Calculated properties

| formula | space group | method | result |
|---|---|---|---|
| Ti4V2O9 | Cc | r2SCAN+U | average vibrational frequency of the titanium atoms 288 1/cm; average vibrational frequency of the vanadium atoms 260 1/cm; average vibrational frequency of the oxygen atoms 431 1/cm |
| Ca4MgSe5 | R-3m, No. 166 | r2SCAN+rVV10 | average vibrational frequency of the calcium atoms 184 1/cm; average vibrational frequency of the magnesium atoms 183 1/cm; average vibrational frequency of the selenium atoms 131 1/cm |
| Hf3ZrS8 | R-3m | r2SCAN+rVV10 | average vibrational frequency of the hafnium atoms 110 1/cm; average vibrational frequency of the zirconium atoms 157 1/cm; average vibrational frequency of the sulfur atoms 261 1/cm |
| Ba3Si4 | P4_2/mnm, No. 136 | DFT (r2SCAN) | average vibrational frequency of the barium atoms 79 1/cm; average vibrational frequency of the silicon atoms 236 1/cm |
| La2ZnFeO6 | R-3 | r2SCAN+U | average vibrational frequency of the lanthanum atoms 117 1/cm; average vibrational frequency of the zinc atoms 209 1/cm; average vibrational frequency of the iron atoms 296 1/cm; average vibrational frequency of the oxygen atoms 343 1/cm |
| BaCaZnP2 | Cmc2_1, No. 36 | r2SCAN+rVV10 | average vibrational frequency of the barium atoms 86 1/cm; average vibrational frequency of the calcium atoms 194 1/cm; average vibrational frequency of the zinc atoms 131 1/cm; average vibrational frequency of the phosphorus atoms 234 1/cm |
| chalcopyrite LiGaTe2 | I-42d | r2SCAN+rVV10 | average vibrational frequency of the lithium atoms 311 1/cm; average vibrational frequency of the gallium atoms 163 1/cm; average vibrational frequency of the tellurium atoms 100 1/cm |
| Cd2SeS | I-42d, No. 122 | r2SCAN+rVV10 | average vibrational frequency of the cadmium atoms 99 1/cm; average vibrational frequency of the selenium atoms 150 1/cm; average vibrational frequency of the sulfur atoms 249 1/cm |
| NaTbSe2 | R-3m, No. 166 | r2SCAN+rVV10 | average vibrational frequency of the sodium atoms 148 1/cm; average vibrational frequency of the terbium atoms 105 1/cm; average vibrational frequency of the selenium atoms 137 1/cm |
| Ag3O | P-31m, No. 162 | DFT (r2SCAN) | average vibrational frequency of the silver atoms 110 1/cm; average vibrational frequency of the oxygen atoms 300 1/cm |
| La3AgSnS7 | P6_3, No. 173 | DFT (r2SCAN) | average vibrational frequency of the silver atoms 100 1/cm; average vibrational frequency of the lanthanum atoms 102 1/cm; average vibrational frequency of the tin atoms 149 1/cm; average vibrational frequency of the sulfur atoms 225 1/cm |
| BaGa2O4 | P63 | DFT (r2SCAN) | average vibrational frequency of the barium atoms 95 1/cm; average vibrational frequency of the gallium atoms 255 1/cm; average vibrational frequency of the oxygen atoms 430 1/cm |
| BaTa2O6 | Pbam | DFT (r2SCAN) | average vibrational frequency of the barium atoms 94 1/cm; average vibrational frequency of the tantalum atoms 182 1/cm; average vibrational frequency of the oxygen atoms 438 1/cm |
| Sr2BiIn3O8 | R3m, No. 160 | DFT (r2SCAN) | average vibrational frequency of the strontium atoms 151 1/cm; average vibrational frequency of the bismuth atoms 108 1/cm; average vibrational frequency of the indium atoms 166 1/cm; average vibrational frequency of the oxygen atoms 378 1/cm |
| BaSrGe | Pnma | DFT (r2SCAN) | ⟨ωph⟩ 91 1/cm; Debye temperature θD from the average phonon frequency 174 K; largest gap in the phonon spectrum 0 1/cm; zero-point vibrational energy (ZPVE) 16.8 meV/atom; specific heat at constant volume at 298 K 0.247 J g⁻¹ K⁻¹ |
| PrMnGeO5 | P-1 | r2SCAN+U | average vibrational frequency of the praseodymium atoms 137 1/cm; average vibrational frequency of the manganese atoms 275 1/cm; average vibrational frequency of the germanium atoms 301 1/cm; average vibrational frequency of the oxygen atoms 444 1/cm |